Calculated properties

Ba5IrCdPb (space group Fmmm) by r2SCAN => theoretical density 6.21 g/cc, cohesive energy 3.06 eV atom⁻¹, density of states at the Fermi level 0.56 per eV per atom
HgCd2La3 (space group P-3m1) by r2SCAN => mean atomic volume 30.1 Å³/atom
SnHfSSe3 (space group P3m1) by PET-OMAD-S+D3(BJ) (machine-learned potential) => formation enthalpy -0.92 eV atom⁻¹
Be2BaP2 (space group I4/mmm) by HSE06 => magnetic moment per atom 0.00 μB/atom
SrRh3Pb2 (space group P6/mmm) by r2SCAN => formation enthalpy -0.30 eV atom⁻¹
Mo3Mn4O13 (space group I-42m) by PBE => formation enthalpy -1.75 eV atom⁻¹
Ru3TaNb2 (space group P4/mmm) by r2SCAN (remark: without LO-TO splitting) => highest optical phonon frequency at Γ 214 1/cm
CdClF (space group P4/nmm) by HSE06 => calculated band gap 3.88 eV